formula, space group, method, result
InAlF₆, "C2/m, No. 12", r2SCAN + SOC, spin-orbit-induced spin splitting in the valence band 0.00 meV; valence-band linear Rashba/Dresselhaus spin-splitting coefficient 0.00 eV Å; spin splitting of the conduction band 0.00 meV; spin-splitting parameter α of the conduction band 0.00 eV Å
CaSbF5, Cc, r2SCAN + SOC, spin-orbit-induced spin splitting in the valence band 1 meV; spin splitting of the conduction band 11 meV; spin-splitting parameter α of the conduction band 0.23 eV Å
Sr₃GaN₃, "R3m, No. 160", r2SCAN + SOC, spin-orbit-induced spin splitting in the valence band 15 meV; spin splitting of the conduction band 0.00 meV
Ga3AsSe3, Cm, r2SCAN + SOC, spin-orbit-induced spin splitting in the valence band 1 meV; spin splitting of the conduction band 0.00 meV; spin-splitting parameter α of the conduction band 0.24 eV Å
K₂Mg₂BiSb, "P4mm, No. 99", r2SCAN + SOC, spin-orbit-induced spin splitting in the valence band 0.00 meV; spin splitting of the conduction band 0.00 meV; spin-splitting parameter α of the conduction band 0.14 eV Å
Ra₄SeS₃, "Cmmm, No. 65", r2SCAN + SOC, spin-orbit-induced spin splitting in the valence band 0.00 meV; valence-band linear Rashba/Dresselhaus spin-splitting coefficient 0.00 eV Å; spin splitting of the conduction band 0.00 meV; spin-splitting parameter α of the conduction band 0.00 eV Å
C₁₃H₁₀N₂O₆, "P1̄, No. 2", r2SCAN + SOC, spin-orbit-induced spin splitting in the valence band 0.00 meV; valence-band linear Rashba/Dresselhaus spin-splitting coefficient 0.00 eV Å; spin splitting of the conduction band 0.00 meV; spin-splitting parameter α of the conduction band 0.00 eV Å
Ca₂Ga₂Sn₂O₉, "Pbcn, No. 60", r2SCAN + SOC, spin-orbit-induced spin splitting in the valence band 0.00 meV; valence-band linear Rashba/Dresselhaus spin-splitting coefficient 0.00 eV Å; spin splitting of the conduction band 0.00 meV; spin-splitting parameter α of the conduction band 0.00 eV Å
CsRb(BH₄)₂, "R3̄m, No. 166", r2SCAN + SOC, spin-orbit-induced spin splitting in the valence band 0.00 meV; valence-band linear Rashba/Dresselhaus spin-splitting coefficient 0.00 eV Å; spin splitting of the conduction band 0.00 meV; spin-splitting parameter α of the conduction band 0.00 eV Å
Ba₂RhTaO₆, "P6₃/mmc, No. 194", r2SCAN + SOC, spin-orbit-induced spin splitting in the valence band 0.00 meV; valence-band linear Rashba/Dresselhaus spin-splitting coefficient 0.00 eV Å; spin splitting of the conduction band 0.00 meV; spin-splitting parameter α of the conduction band 0.00 eV Å
NaLiHfCl₆, "P3̄1c, No. 163", r2SCAN + SOC, spin-orbit-induced spin splitting in the valence band 0.00 meV; valence-band linear Rashba/Dresselhaus spin-splitting coefficient 0.00 eV Å; spin splitting of the conduction band 0.00 meV; spin-splitting parameter α of the conduction band 0.00 eV Å
C40 CrSi2, P6222, r2SCAN + SOC, spin-orbit-induced spin splitting in the valence band 0.00 meV; spin splitting of the conduction band 0.00 meV
CsAt2, I4/mmm, r2SCAN + SOC, spin-orbit-induced spin splitting in the valence band 0.00 meV; valence-band linear Rashba/Dresselhaus spin-splitting coefficient 0.00 eV Å; spin splitting of the conduction band 0.00 meV; spin-splitting parameter α of the conduction band 0.00 eV Å
RbCuH2F8, C2/m, r2SCAN + SOC, spin-orbit-induced spin splitting in the valence band 0.00 meV; valence-band linear Rashba/Dresselhaus spin-splitting coefficient 0.00 eV Å; spin splitting of the conduction band 0.00 meV; spin-splitting parameter α of the conduction band 0.00 eV Å
SrPb₂(BO₃)₂, "P3̄, No. 147", r2SCAN + SOC, spin-orbit-induced spin splitting in the valence band 0.00 meV; valence-band linear Rashba/Dresselhaus spin-splitting coefficient 0.00 eV Å; spin splitting of the conduction band 0.00 meV; spin-splitting parameter α of the conduction band 0.00 eV Å
LiIn₂GaF₆, "Fm3̄m, No. 225", r2SCAN + SOC, spin-orbit-induced spin splitting in the valence band 0.00 meV; valence-band linear Rashba/Dresselhaus spin-splitting coefficient 0.00 eV Å; spin splitting of the conduction band 0.00 meV; spin-splitting parameter α of the conduction band 0.00 eV Å
LaHBrF, R-3m, r2SCAN + SOC, spin-orbit-induced spin splitting in the valence band 0.00 meV; valence-band linear Rashba/Dresselhaus spin-splitting coefficient 0.00 eV Å; spin splitting of the conduction band 0.00 meV; spin-splitting parameter α of the conduction band 0.00 eV Å
Cs2OSeCl4, Cmcm, r2SCAN + SOC, spin-orbit-induced spin splitting in the valence band 0.00 meV; valence-band linear Rashba/Dresselhaus spin-splitting coefficient 0.00 eV Å; spin splitting of the conduction band 0.00 meV; spin-splitting parameter α of the conduction band 0.00 eV Å
BiGa₃(BO₃)₄, "R32, No. 155", r2SCAN + SOC, spin-orbit-induced spin splitting in the valence band 0.00 meV; spin splitting of the conduction band 270 meV
K₂Cd₂O₃, "P2₁/c, No. 14", r2SCAN + SOC, spin-orbit-induced spin splitting in the valence band 0.00 meV; valence-band linear Rashba/Dresselhaus spin-splitting coefficient 0.00 eV Å; spin splitting of the conduction band 0.00 meV; spin-splitting parameter α of the conduction band 0.00 eV Å
C13H13NO4, P-1, r2SCAN + SOC, spin-orbit-induced spin splitting in the valence band 0.00 meV; valence-band linear Rashba/Dresselhaus spin-splitting coefficient 0.00 eV Å; spin splitting of the conduction band 0.00 meV; spin-splitting parameter α of the conduction band 0.00 eV Å
BiCrO4F, C2/m, r2SCAN + SOC, spin-orbit-induced spin splitting in the valence band 0.00 meV; valence-band linear Rashba/Dresselhaus spin-splitting coefficient 0.00 eV Å; spin splitting of the conduction band 0.00 meV; spin-splitting parameter α of the conduction band 0.00 eV Å
CsSrPS₄, "P2₁/m, No. 11", r2SCAN + SOC, spin-orbit-induced spin splitting in the valence band 0.00 meV; valence-band linear Rashba/Dresselhaus spin-splitting coefficient 0.00 eV Å; spin splitting of the conduction band 0.00 meV; spin-splitting parameter α of the conduction band 0.00 eV Å
Ac₄SeS₅, "Immm, No. 71", r2SCAN + SOC, spin-orbit-induced spin splitting in the valence band 0.00 meV; valence-band linear Rashba/Dresselhaus spin-splitting coefficient 0.00 eV Å; spin splitting of the conduction band 0.00 meV; spin-splitting parameter α of the conduction band 0.00 eV Å
K₂AlF₅·H₂O, "Cmcm, No. 63", r2SCAN + SOC, spin-orbit-induced spin splitting in the valence band 0.00 meV; valence-band linear Rashba/Dresselhaus spin-splitting coefficient 0.00 eV Å; spin splitting of the conduction band 0.00 meV; spin-splitting parameter α of the conduction band 0.00 eV Å
CsAuPSeS₂, "C2/m, No. 12", r2SCAN + SOC, spin-orbit-induced spin splitting in the valence band 0.00 meV; valence-band linear Rashba/Dresselhaus spin-splitting coefficient 0.00 eV Å; spin splitting of the conduction band 0.00 meV; spin-splitting parameter α of the conduction band 0.00 eV Å
C₇H₄Ag₃O₅P, "P2₁/c, No. 14", r2SCAN + SOC, spin-orbit-induced spin splitting in the valence band 0.00 meV; valence-band linear Rashba/Dresselhaus spin-splitting coefficient 0.00 eV Å; spin splitting of the conduction band 0.00 meV; spin-splitting parameter α of the conduction band 0.00 eV Å
La3SiN3Se2, R-3, r2SCAN + SOC, spin-orbit-induced spin splitting in the valence band 0.00 meV; valence-band linear Rashba/Dresselhaus spin-splitting coefficient 0.00 eV Å; spin splitting of the conduction band 0.00 meV; spin-splitting parameter α of the conduction band 0.00 eV Å
C₂₄H₃₄N₄O₆, "P1̄, No. 2", r2SCAN + SOC, spin-orbit-induced spin splitting in the valence band 0.00 meV; valence-band linear Rashba/Dresselhaus spin-splitting coefficient 0.00 eV Å; spin splitting of the conduction band 0.00 meV; spin-splitting parameter α of the conduction band 0.00 eV Å
CsCaAsO₄, "P2₁/m, No. 11", r2SCAN + SOC, spin-orbit-induced spin splitting in the valence band 0.00 meV; valence-band linear Rashba/Dresselhaus spin-splitting coefficient 0.00 eV Å; spin splitting of the conduction band 0.00 meV; spin-splitting parameter α of the conduction band 0.00 eV Å
Na₂Pt(SeO₃)₂, "C2/m, No. 12", r2SCAN + SOC, spin-orbit-induced spin splitting in the valence band 0.00 meV; valence-band linear Rashba/Dresselhaus spin-splitting coefficient 0.00 eV Å; spin splitting of the conduction band 0.00 meV; spin-splitting parameter α of the conduction band 0.00 eV Å
C₁₀H₈N₁₄Zn, "P1̄, No. 2", r2SCAN + SOC, spin-orbit-induced spin splitting in the valence band 0.00 meV; valence-band linear Rashba/Dresselhaus spin-splitting coefficient 0.00 eV Å; spin splitting of the conduction band 0.00 meV; spin-splitting parameter α of the conduction band 0.00 eV Å